{"compound": "intermetallic Au3Al", "space_group": "P-6m2", "method": "PBEsol", "cell volume V [Å³]": 66.80, "number of formula units Z": 1, "volume per atom [Å³]": 16.70}
{"compound": "ordered Si0.5Sn0.5", "space_group": "P-4m2", "method": "PET-OMat-S (machine-learned potential)", "cell volume V (8 atoms) [Å³]": 221.5}
{"compound": "intermetallic MnCoNi4", "space_group": "Pmmm", "method": "MEAM (force field)", "cell volume V (6 atoms) [Å³]": 67.33}
{"compound": "RbNaVSe3", "space_group": "C2/c", "method": "r²SCAN+rVV10", "cell volume V [Å³]": 671.3, "number of formula units Z": 4, "volume per atom [Å³]": 27.97}
{"compound": "intermetallic Nb3Cu2Pb2", "space_group": "I4/mmm", "method": "r²SCAN", "cell volume V (14 atoms) [Å³]": 280.3}
{"compound": "PbSiGe2", "space_group": "Pmm2", "method": "PBEsol", "cell volume V (Z = 1) [Å³]": 104.0}
{"compound": "gallium molybdenum oxide (Ga2MoO6)", "space_group": "Pbcn", "method": "r²SCAN+rVV10", "cell volume V (Z = 4) [Å³]": 372.2}
{"compound": "HfSnO4", "space_group": "Cmmm", "method": "r²SCAN", "cell volume V (12 atoms) [Å³]": 148.2, "volume per atom [Å³]": 12.35}
{"compound": "magnesium hafnate", "space_group": "R3c", "method": "LDA", "cell volume V (hexagonal axes) [Å³]": 330.3, "number of formula units Z": 6}
{"compound": "NaBaTeF", "space_group": "P4/nmm", "method": "r²SCAN", "cell volume V (8 atoms) [Å³]": 221.0, "volume per atom [Å³]": 27.62}
{"compound": "Al2Au3GaZn3Zr3", "space_group": "P-1", "method": "PET-OMat-S (machine-learned potential)", "cell volume V [Å³]": 424.7, "number of atoms in the cell": 24}
{"compound": "barium germanide (Ba3Ge4)", "space_group": "Cmmm", "method": "r²SCAN", "cell volume V (Z = 8) [Å³]": 1769}